DFT results

At the r²SCAN level, Li$_{6}$Gd(BO$_{3}$)$_{3}$ (P2$_{1}$/c) shows a phonon cutoff frequency of 1424 cm-1, a highest long-wavelength LO phonon frequency ω$_{LO}$ of 1424 cm-1, a mean vibrational frequency of 500 cm-1, a T$_{D}$ derived from the average phonon frequency of 960 K, a largest frequency gap in the phonon band structure of 229 cm-1 and a zero-point energy of 93.0 meV/atom.

At the r²SCAN level, SrAl4O7 (Pmn21) shows a phonon cutoff frequency of 978 cm-1, a highest long-wavelength LO phonon frequency ω$_{LO}$ of 978 cm-1, a mean vibrational frequency of 455 cm-1, a T$_{D}$ derived from the average phonon frequency of 873 K, a largest frequency gap in the phonon band structure of 35 cm-1 and a zero-point energy of 84.6 meV/atom.

At the r²SCAN level, CaMgP2O7 (P-1) shows a phonon cutoff frequency of 1245 cm-1, a highest long-wavelength LO phonon frequency ω$_{LO}$ of 1244 cm-1, a mean vibrational frequency of 497 cm-1, a T$_{D}$ derived from the average phonon frequency of 954 K, a largest frequency gap in the phonon band structure of 178 cm-1 and a zero-point energy of 92.5 meV/atom.

According to r²SCAN, GaAl$_{3}$N$_{4}$ (Cm) has a phonon cutoff frequency of 883 cm-1, a highest long-wavelength LO phonon frequency ω$_{LO}$ of 883 cm-1, a mean vibrational frequency of 503 cm-1, a T$_{D}$ derived from the average phonon frequency of 965 K, a largest frequency gap in the phonon band structure of 24 cm-1 and a zero-point energy of 93.6 meV/atom.

At the r²SCAN level, Ag$_{2}$ZnSiO$_{4}$ (I$\bar{4}$) shows a phonon cutoff frequency of 947 cm-1, a highest long-wavelength LO phonon frequency ω$_{LO}$ of 947 cm-1, a mean vibrational frequency of 344 cm-1, a T$_{D}$ derived from the average phonon frequency of 661 K, a largest frequency gap in the phonon band structure of 293 cm-1 and a zero-point energy of 64.0 meV/atom.

At the r2SCAN+U level, KV(HPO3)2 (Cmc21) shows a phonon cutoff frequency of 2557 cm-1, a mean vibrational frequency of 618 cm-1, a T$_{D}$ derived from the average phonon frequency of 1186 K, a largest frequency gap in the phonon band structure of 1339 cm-1, a zero-point energy of 115.0 meV/atom and a mass-specific isochoric heat capacity at 298 K of 0.725 kJ/(kg K).

According to r²SCAN, Sr2Ag2NiO2Se2 (I4/mmm) (remark: has imaginary modes; may be too low, without LO-TO splitting) has a phonon cutoff frequency of 525 cm-1.

According to r2SCAN+U, MgMn$_{2}$GaO$_{6}$ (P1) (remark: may be too low, without LO-TO splitting) has a phonon cutoff frequency of 676 cm-1.

At the r²SCAN level, YRhB4 (Pbam) shows a phonon cutoff frequency of 883 cm-1, a mean vibrational frequency of 449 cm-1, a T$_{D}$ derived from the average phonon frequency of 862 K, a largest frequency gap in the phonon band structure of 58 cm-1, a zero-point energy of 83.6 meV/atom and a mass-specific isochoric heat capacity at 298 K of 0.430 kJ/(kg K).

At the r²SCAN level, CaCu$_{2}$O$_{4}$ (Pmna) shows a phonon cutoff frequency of 715 cm-1, a highest long-wavelength LO phonon frequency ω$_{LO}$ of 715 cm-1, a mean vibrational frequency of 371 cm-1, a T$_{D}$ derived from the average phonon frequency of 712 K, a largest frequency gap in the phonon band structure of 18 cm-1 and a zero-point energy of 69.0 meV/atom.

At the r2SCAN+rVV10 level, AgInTeS (I212121) (remark: has imaginary modes) shows a phonon cutoff frequency of 313 cm-1 and a highest long-wavelength LO phonon frequency ω$_{LO}$ of 313 cm-1.

At the r²SCAN level, SrB$_{6}$ (Pm$\bar{3}$m) (remark: may be too low, without LO-TO splitting) shows a phonon cutoff frequency of 1215 cm-1.